Calculated properties

We ran PBEsol+DMFT on TaMn2B (Cmcm, no. 63) and found that its electronic specific-heat coefficient γ is 7.476 mJ/(mol K²).
We ran r2SCAN on the Au5Sn-based alloy with site fractions of 10/20 Pd on the Au sublattice and 2/4 Ga on the Sn sublattice and found that its volumetric change from elements to compound is -5.50 %, its ΔfH is -0.263 eV/atom and its E(compound) − E(competing phases) is 0.081 eV/atom.
When Ag2Mg2TeO6 (C2/m) is calculated with r2SCAN, the molar heat capacity at constant volume at 50 K is 42 J/(mol K), the molar heat capacity at constant volume at 100 K is 86 J/(mol K), the molar heat capacity at constant volume at 200 K is 163 J/(mol K), the molar heat capacity at constant volume at 298 K is 208 J/(mol K), the molar heat capacity at constant volume at 600 K is 254 J/(mol K) and the molar heat capacity at constant volume at 1000 K is 266 J/(mol K).
We ran r2SCAN on SnSi3 (P-6m2) and found that its lowest zone-center optical phonon frequency (negative if imaginary) is 52.53 cm-1, its average linear thermal expansion coefficient at 300 K is 3.671 10⁻⁶/K, its linear thermal expansion coefficient perpendicular to the c axis at 300 K is 3.583 10⁻⁶/K, its linear thermal expansion coefficient parallel to the c axis at 300 K is 3.845 10⁻⁶/K, its Grüneisen parameter at 300 K is 0.553 and its heat capacity at 300 K under constant pressure is 85.40 J/(mol K).